Calculated properties

orthorhombic La2MgGa3 (Fmmm) was studied in r2SCAN meta-GGA, where its N(EF) equals 0.63 per eV per atom.

orthorhombic Y6PdTe2 (Pnma) was studied in r²SCAN+rVV10, where its N(EF) equals 0.64 per eV per atom.

Within r2SCAN meta-GGA, Nb2CoZn3 (P63/mmc) is found to have a N(EF) of 0.64 per eV per atom.

Within r2SCAN meta-GGA, DyAlGe (Cmcm) is found to have a N(EF) of 0.26 per eV per atom.

Gd4Ru6O19 (I23) was studied in r2SCAN meta-GGA, where its N(EF) equals 0.19 per eV per atom.

tetragonal Zr4NbN4 (I4/m) was studied in r2SCAN meta-GGA, where its N(EF) equals 0.33 per eV per atom.

Within r2SCAN meta-GGA, hexagonal HfZnAl (P63/mmc) is found to have a N(EF) of 0.32 per eV per atom.

Within r2SCAN meta-GGA, orthorhombic CaPd2Au10 (Fmmm) is found to have a N(EF) of 0.29 per eV per atom.

hexagonal La2Au3Al6 (P-62m) was studied in r2SCAN meta-GGA, where its N(EF) equals 0.57 per eV per atom.

orthorhombic ScAg7Zn5 (Imm2) was studied in r2SCAN meta-GGA, where its N(EF) equals 0.40 per eV per atom.

Within r²SCAN+rVV10, orthorhombic Ba2ScSnSe5 (Cmc21) is found to have a N(EF) of 0.34 per eV per atom.

Ca3Al2Sn2 (Immm) was studied in r2SCAN meta-GGA, where its N(EF) equals 0.26 per eV per atom.

cubic Ba6In2N (Fm-3m) was studied in r2SCAN meta-GGA, where its N(EF) equals 0.65 per eV per atom.

Within r²SCAN+rVV10, tetragonal LaRhBi2 (P4/nmm) is found to have a N(EF) of 0.57 per eV per atom.

Ta2Fe3Ir (P63/mmc) was studied in r2SCAN meta-GGA, where its N(EF) equals 0.82 per eV per atom.

Within r2SCAN meta-GGA, Ti2Se3 (R-3) is found to have a N(EF) of 0.51 per eV per atom.